Computed values

Ca3Zn2Ge4 (C2/m) by PET-OMAD-S (machine-learned potential) → unit-cell volume (Z = 2) 370.8 Å³, volume per atom 20.60 Å³